Simulation summary

Task: estimate the r2SCAN result for SnPbAuI7 in P1 (remark: doubtful).
Answer: average ε_∞ 7.147 and orientationally averaged refractive index in the long-wavelength limit 2.673

Q: What does r2SCAN+D3(BJ) give for AlPOTeSe₂ in P1?
A: The average ε_∞ is 5.462 and the orientationally averaged refractive index in the long-wavelength limit is 2.337.

Task: estimate the r2SCAN+D3(BJ)-ATM result for SrLa₂ZnO₅ in I4/mcm.
Answer: average ε_∞ 4.348, orientationally averaged refractive index in the long-wavelength limit 2.085 and signed birefringence (n_ε − n_ω) -0.049

Task: estimate the r2SCAN result for AlGaS2Te in Cc.
Answer: average ε_∞ 5.481 and orientationally averaged refractive index in the long-wavelength limit 2.341

Q: What does LDA give for RbAlO₂ (rubidium aluminate) in I4̄2d?
A: The average ε_∞ is 2.895, the orientationally averaged refractive index in the long-wavelength limit is 1.702 and the signed birefringence (n_ε − n_ω) is -0.008.

Task: estimate the r2SCAN+D3(BJ)-ATM result for HfTi₂SiC₄ in P3m1 (+1.6% (0001) biaxial strain) (remark: doubtful).
Answer: average ε_∞ 14.19 and orientationally averaged refractive index in the long-wavelength limit 3.766

Q: What does SOGGA11 give for Ba3W2O9 in R-3m?
A: The average ε_∞ is 4.630, the orientationally averaged refractive index in the long-wavelength limit is 2.152 and the signed birefringence (n_ε − n_ω) is -0.153.

Q: What does LDA give for NaNCO in R3m?
A: The average ε_∞ is 2.230, the orientationally averaged refractive index in the long-wavelength limit is 1.493, the signed birefringence (n_ε − n_ω) is 0.266 and the lowest zone-center optical phonon frequency (negative if imaginary) is 141.7 1/cm.
Experimentally, it has a refractive index of 1.627 (F5_1 type, at 589 nm, along c).